{"formula": "Zr2Zn2Ga", "sg": "Cmmm", "xc": "r²SCAN", "remark": "metallic, and in good metals electrons carry most of the heat", "bulk over shear modulus": 1.71, "longitudinal sound speed [km/s]": 5.32, "transverse sound speed [km/s]": 3.05, "mean sound speed [km/s]": 3.38, "Debye temperature [K]": 388, "minimum lattice thermal conductivity [W/(m K)]": 0.94}
{"formula": "Co2GaO6", "sg": "P4_2/mnm", "xc": "r²SCAN", "magnetic moment [μB per atom]": 0.33}
{"formula": "AcCN2F", "sg": "P21/m", "case": "neutral F vacancy, 40-atom cell", "xc": "TM", "computed widest gap near the Fermi level [eV]": 2.605, "computed gap between filled and empty levels [eV]": 0.498}
{"formula": "Mg15Si", "sg": "P-6m2", "xc": "r²SCAN", "plasma frequency [eV]": 4.94, "rms Fermi velocity [×10⁵ m/s]": 7.28, "resistivity times mean free path [×10⁻¹⁶ Ω m²]": 15.5, "lowest plasma frequency [eV]": 4.91, "highest plasma frequency [eV]": 4.95, "resistivity times mean free path along best axis [×10⁻¹⁶ Ω m²]": 15.5}
{"formula": "Ti3Ir5", "sg": "Cmmm", "xc": "r²SCAN", "bulk modulus [GPa]": 276}
{"formula": "Ca2Bi2O7", "sg": "Imma", "case": "substitutional Mo impurity at the Bi site (site 2 of 2), 1 in 8", "xc": "LDA", "remark": "doubtful: it includes the strain energy of another functional's geometry", "substitution energy [eV]": -5.60}
{"formula": "Mg5Te4Se", "sg": "P3m1", "xc": "r2SCAN+rVV10", "distance to the next valence band [eV]": 0.00}
{"formula": "langasite-type La3Ga5SnO14", "case": "missing Sn atom", "xc": "HSE06", "remark": "By its imaginary polar vibration the perfect crystal would distort at 0 K, and these numbers are for the undistorted form", "transition level above valence band (+1/0) [eV]": 1.19, "transition level below conduction band (+1/0) [eV]": 3.99, "transition level above valence band (0/-1) [eV]": 1.80, "transition level below conduction band (0/-1) [eV]": 3.38}